DFT results

Formula	Symmetry	Functional	Remark	Result
tetragonal Ac2O2(NO3)I	P4bm	r²SCAN+rVV10	-	unit cell volume (Z = 2) 326.2 Å³
trigonal Sc5InN6	P-3m1	DFT-LDA	-	unit cell volume (Z = 1) 133.0 Å³
rhombohedral Ga3Al4N7	R3m	r²SCAN	-	unit cell volume (hexagonal axes) 455.0 Å³; number of atoms in the cell 42; volume per atom 10.83 Å³
rhombohedral Mg2CrReO6	R3	r²SCAN+rVV10	-	unit cell volume (hexagonal axes, 30 atoms) 304.2 Å³; volume per atom 10.14 Å³
rhombohedral AgSnSe2	R-3m	r²SCAN	-	unit cell volume (hexagonal axes) 276.6 Å³; number of atoms in the cell 12
ZnAl2Se2S2	P2	PET-OMat-S (machine-learned potential)	-	unit cell volume 159.5 Å³; number of formula units Z 1
cubic Al	I-43d	GGA-PBEsol	-	unit cell volume (12 atoms) 208.0 Å³; volume per atom 17.33 Å³
orthorhombic PbZn3S2Se2	Pmm2	GGA-PBEsol	-	unit cell volume 191.6 Å³; number of formula units Z 1
Hg2MnZnS2Se2	Cm	GGA-PBEsol	not the ground state	unit cell volume 384.8 Å³; number of atoms in the cell 16; volume per atom 24.05 Å³
rhombohedral TlTaS3	R-3	r²SCAN+rVV10	-	unit cell volume (hexagonal axes, 30 atoms) 767.4 Å³; volume per atom 25.58 Å³
orthorhombic Fe2Pd3Pt2Ni	Pmm2	r²SCAN	-	unit cell volume (Z = 1) 111.5 Å³; volume per atom 13.93 Å³
orthorhombic CoMnSe3	Pca21	r²SCAN+rVV10	-	unit cell volume 359.2 Å³; number of formula units Z 4
monoclinic Fe3Ni8	C2/m	r²SCAN	-	unit cell volume (22 atoms) 239.1 Å³; volume per atom 10.87 Å³
orthorhombic HfSnS4	Cmmm	AM05	-	unit cell volume (12 atoms) 272.1 Å³
trigonal In3Al3P2Sb4	P3m1	GGA-PBEsol	-	unit cell volume (Z = 1) 344.3 Å³
hexagonal Na6CaSe4	P63mc	r²SCAN+rVV10	-	unit cell volume 588.3 Å³; number of atoms in the cell 22
monoclinic Zn4Ga6Al5In	C2/m	GGA-PBEsol	-	unit cell volume (32 atoms) 536.9 Å³; volume per atom 16.78 Å³
tetragonal EuMnSbF	P4/nmm	r²SCAN	-	unit cell volume (8 atoms) 171.0 Å³; volume per atom 21.38 Å³
monoclinic BiSi2Se6	C2	r²SCAN+rVV10	-	unit cell volume (144 atoms) 4131 Å³
monoclinic K3GaS3	P21/c	PET-OMat-S (machine-learned potential)	-	unit cell volume 815.4 Å³; number of formula units Z 4
cubic TiPdSi	F-43m	PET-OMat-S (machine-learned potential)	-	unit cell volume (12 atoms) 202.6 Å³
orthorhombic Sr2LaZn3	Cmmm	r²SCAN	-	unit cell volume (24 atoms) 678.5 Å³
trigonal Si2GeSn	P3m1	r²SCAN	-	unit cell volume 191.1 Å³; number of formula units Z 2
rocksalt ScAs	-	GGA-PBE	-	unit cell volume (Z = 4) 164.9 Å³; volume per atom 20.61 Å³